{"formula": "nickel bismuth selenide Ni3Bi2Se2", "sg": "I2_13, no. 199", "xc": "PBEsol+DMFT", "maximum dynamically screened moment of a d shell in the paramagnetic state [μ_B]": 0.026, "instantaneous d-shell moment (maximum over sites) [μ_B]": 0.976}
{"formula": "Ba(O2)F", "sg": "Cm, no. 8", "xc": "r²SCAN", "ΔH_f [eV per atom]": -2.26}
{"formula": "La4O3N", "sg": "Cmmm, no. 65", "xc": "r²SCAN", "C44 [GPa]": 56.5, "C55 [GPa]": 89.2, "C66 [GPa]": 55.5}
{"formula": "magnesium molybdenum oxide MgMo2O4", "sg": "I-4m2, no. 119", "xc": "r²SCAN", "ΔH_f [eV per atom]": -2.10}
{"formula": "non-crystalline 82.2TiO₂-11.1Nb₂O₅-6.7PbO (mol%)", "xc": "r²SCAN+rVV10", "remark": "a learned potential made the glass; this method failed its lab check; its conductivities tend to be low", "thermal conductivity (Allen-Feldman, 600 K) [W m-1 K-1]": 1.23}
{"formula": "Ca-Sc-Ag-Sn compound CaScAgSn", "sg": "F-43m, no. 216", "xc": "r²SCAN", "Sc 3d PDOS per atom integrated over occupied states": 1.8, "occupied Sc 3d band center relative to the Fermi level [eV]": -1.90, "Ag 4d PDOS per atom integrated over occupied states": 9.8, "occupied Ag 4d band center relative to the Fermi level [eV]": -5.31, "Sn 5s PDOS per atom integrated over occupied states": 1.6, "occupied Sn 5s band center relative to the Fermi level [eV]": -7.88}
{"formula": "scandium aluminum carbide ScAl3C3", "sg": "P6_3/mmc, no. 194", "xc": "r²SCAN", "static k value": 132.0}
{"formula": "Mg2NbN3", "sg": "C2/c", "case": "Nb vacancy", "xc": "r²SCAN with HSE06 band edges", "remark": "further charges may be stable", "emission linewidth at 300 K for hole capture by the -4 charge state [eV]": 0.40}
{"formula": "lithium lanthanum tungsten oxide LiLaW2O8", "sg": "P-1, no. 2", "case": "Nb_W center", "xc": "r²SCAN, against HSE06's band edges", "donor transition level below the conduction band minimum [eV]": 3.52, "deepest defect energy level (above the VBM or below the CBM, whichever is closer) [eV]": 1.53, "acceptor charge transition level referenced to the VBM [eV]": 1.53, "classical capture barrier [eV]": 0.75, "photon energy at the acceptor emission maximum [eV]": 2.13}
{"formula": "La4SiTe3", "sg": "I4/mmm", "xc": "r²SCAN+rVV10", "electric field gradient V_zz at Si [×10²¹ V/m²]": -1.81, "η_Q(Si)": 0.00}
{"formula": "(100)-oriented ordered Ga0.4Al0.6P surface", "sg": "C2, no. 5", "case": "film 4.3 angstroms in thickness", "xc": "HSE03", "calculated electronic band gap [eV]": 1.56}
{"formula": "Sc-Al compound ScAl8", "sg": "I4/mmm, no. 139", "xc": "r²SCAN", "ΔH_f [eV per atom]": -0.11}
{"formula": "lanthanum ruthenium rhodium boride LaRu2RhB2", "sg": "Cmmm, no. 65", "case": "(110) facet, outermost layer a half-occupied layer of LaRu, subsurface B", "xc": "r²SCAN", "electron work function [eV]": 2.63}
{"formula": "La3Ru4Ge4", "sg": "I4/mmm", "case": "(001) surface", "xc": "r²SCAN", "E_surf [J m-2]": 0.42}
{"formula": "Hf7ZrO16", "sg": "P-1", "case": "interstitial Zr", "xc": "r²SCAN with HSE06 band edges", "remark": "further charges may be stable", "(4+/3+) transition level above the valence band [eV]": 2.94, "(4+/3+) transition level below the conduction band [eV]": 2.64, "(3+/2+) triple donor level above the valence band [eV]": 3.60, "(3+/2+) triple donor level below the conduction band [eV]": 1.98, "(2+/+) double donor level above the valence band [eV]": 4.06, "(2+/+) double donor level below the conduction band [eV]": 1.52}
{"formula": "CaTaAsO6", "sg": "P-31c, no. 163", "xc": "r²SCAN", "hull distance [meV atom⁻¹]": 76, "E_coh per atom [eV per atom]": 5.87, "ρ [g cm⁻³]": 5.81, "formation energy with SOC [eV per atom]": -2.535}
{"formula": "Mg-Mn-Ir compound MgMnIr2", "sg": "P4/mmm, no. 123", "xc": "r²SCAN", "magnitude of the spin contribution to the manganese magnetic moment in the presence of SOC [μ_B]": 3.50}
{"formula": "KCrH2F6", "sg": "C2/c, no. 15", "xc": "r²SCAN+U", "conduction-band mass along the layers [m0]": 25, "density of states effective mass for electrons [m0]": 17, "effective conduction band density of states (300 K) [per cm³]": 1.8e+21, "spacing of the two lowest conduction bands in the spin channel of the CBM [eV]": 0.00, "energy of the opposite-spin conduction band minimum above the CBM [eV]": 1.08, "effective mass (holes) [m0]": 19}
{"formula": "CuGePS", "sg": "R3m, no. 160", "xc": "r²SCAN + spin-orbit coupling", "remark": "The undoped crystal's own electrons and holes change the coefficient by 10 μV/K or more up to 10¹⁹ per cm³ at 300 K, up to 10²⁰ at 600 K and up to 10²⁰ at 900 K, and the second set's often at heavier doping and lower temperature too. Those values, of which some even have their sign reversed, hang on the gap, and on giving electrons and holes the same relaxation time. r2SCAN usually makes a gap too narrow. HSE06 gives these bands a gap of 0.63 eV", "300 K thermoelectric power (TEP) without doping [μV/K]": -80, "600 K thermoelectric power (TEP) without doping [μV/K]": -79, "900 K thermoelectric power (TEP) without doping [μV/K]": -84}
{"formula": "ZrP2O6F2", "sg": "P-3m1, no. 164", "case": "sheet, 2L", "xc": "r²SCAN+D3(BJ)", "cleaving energy [J m-2]": 0.28}
{"formula": "Sr2NiZn6Ga", "sg": "R-3m", "xc": "r²SCAN", "absolute value of the nuclear quadrupole coupling constant of nickel [MHz]": 0.903, "frequency of the uppermost Ni NQR line [MHz]": 0.451, "electric field gradient V_zz at Zn [×10²¹ V/m²]": -6.25, "η_Q(Zn)": 0.03, "absolute value of the nuclear quadrupole coupling constant of zinc [MHz]": 18.4, "frequency of the uppermost Zn NQR line [MHz]": 5.53}
{"formula": "HfSn3O8", "sg": "C222", "xc": "GGA-PBEsol", "calculated min. direct gap [eV]": 2.487}
{"formula": "thallium lanthanum indium sulfide Tl4La3InS8", "sg": "R-3m, no. 166", "xc": "r²SCAN+rVV10", "hull distance [meV atom⁻¹]": 56, "E_coh per atom [eV per atom]": 4.52, "ρ [g cm⁻³]": 6.02, "formation energy with SOC [eV per atom]": -1.396}
{"formula": "rubidium lead bromide Rb4PbBr6", "sg": "R-3c, no. 167", "xc": "r²SCAN+rVV10", "bulk modulus B [GPa]": 16}